First-principles data

When Mg2CdTe3 (P3m1) is calculated with r²SCAN+rVV10, the total magnetic moment is 0.00 μB/formula unit. We ran PBEsol+SOC on Ir2GdSi2 (I4/mmm) (remark: not the ground state) and found that its total magnetic moment is 7.00 μB/formula unit. When NaCaI3 (R3c) is calculated with r²SCAN+rVV10, the total magnetic moment is 0.00 μB/formula unit. We ran LDA (VWN) on AlTiIrW (F-43m) and found that its total magnetic moment is 0.00 μB/formula unit. When Sn2Au2LaBa (P-3m1) is calculated with r²SCAN, the total magnetic moment is 0.59 μB/formula unit. When NiLaSb (P63/mmc) is calculated with r²SCAN, the total magnetic moment is 0.00 μB/formula unit. We ran r²SCAN on Zr3SnC2 (P63/mmc) and found that its total magnetic moment is 0.00 μB/formula unit. We ran r²SCAN+rVV10 on SnBaLi2S4 (I-42m) and found that its total magnetic moment is 0.00 μB/formula unit. When BeNaN (Cmce) is calculated with r²SCAN+rVV10, the total magnetic moment is 0.00 μB/formula unit. When RuY2 (Pnma) is calculated with r²SCAN, the total magnetic moment is 0.00 μB/formula unit. When MgPSe3 (R-3) is calculated with PBE, the total magnetic moment is 0.00 μB/formula unit. When VNb3S8 (P-6m2) is calculated with r²SCAN+D3(BJ) (remark: another spin order may be lower), the total magnetic moment is 3.36 μB/formula unit. We ran r²SCAN+rVV10 on MoV2O8 (Cmm2) and found that its total magnetic moment is 0.00 μB/formula unit. We ran r²SCAN on PdZrSb (Pnma) and found that its total magnetic moment is 0.00 μB/formula unit. We ran r²SCAN on TaAuSr2O6 (I4/m) and found that its total magnetic moment is 0.00 μB/formula unit. We ran PBE on LiCs2SbS4 (Fddd) and found that its total magnetic moment is 0.00 μB/formula unit. When Ni6Co3Cu5 (Cm) is calculated with PBEsol (remark: another spin order may be lower), the total magnetic moment is 7.59 μB/formula unit. When Ag2CaSiSe4 (I222) is calculated with r²SCAN+rVV10, the total magnetic moment is 0.00 μB/formula unit. When CuRh2Mo (I4/mmm) is calculated with r²SCAN, the total magnetic moment is 0.00 μB/formula unit. We ran r²SCAN on CuTi6Ge (Pm-3) and found that its total magnetic moment is 0.00 μB/formula unit. We ran r²SCAN on InZn7Mn2MgLiK3P9 (Cm) and found that its total magnetic moment is 0.00 μB/formula unit. When Al2CdLi2Te5 (P1) is calculated with HSEsol, the total magnetic moment is 0.00 μB/formula unit. When Sr5Sn3 (I4/mcm) is calculated with r²SCAN, the total magnetic moment is 0.00 μB/formula unit. We ran r²SCAN on ZnMn2Sb2 (Amm2) and found that its total magnetic moment is 0.00 μB/formula unit. When BiThLiTe (P-3m1) is calculated with r²SCAN+D4, the total magnetic moment is 0.00 μB/formula unit. We ran PW91 on Cu2Mn2AsBi (P4mm) (remark: another spin order may be lower) and found that its total magnetic moment is 8.13 μB/formula unit. When AlGaO2 (Ima2) is calculated with r²SCAN, the total magnetic moment is 0.00 μB/formula unit. We ran r²SCAN+rVV10 on Pb5Te7 (C2/m) and found that its total magnetic moment is 0.00 μB/formula unit. When RuNi3Si2 (P21/m) is calculated with r²SCAN, the total magnetic moment is 0.00 μB/formula unit. We ran r²SCAN+rVV10 on BaYSb (I4/mmm) and found that its total magnetic moment is 0.97 μB/formula unit. When GaTm4S3 (I4/mmm) is calculated with r²SCAN+rVV10 (remark: 4f moments left out), the total magnetic moment is 0.00 μB/formula unit. We ran r²SCAN+U+rVV10 on NaMnCl3 (R-3) (remark: the magnetic order is undecided) and found that its total magnetic moment is 0.00 μB/formula unit.